Simulation summary

formula; space group; method; remark; formation energy [eV per atom]
ZrNi6Al; P4/mmm; WC; doubtful: it includes the strain energy of another functional's geometry; -0.5
tetragonal magnesium gallium germanide MgGa2Ge; P4/mmm; PET-OMAD-S (machine-learned potential); -; -0.1
cubic yttrium scandium oxide YSc3O6; Ia-3; r²SCAN+rVV10; -; -3.9
C16H14CdO7; P-1; r²SCAN+rVV10; -; -0.4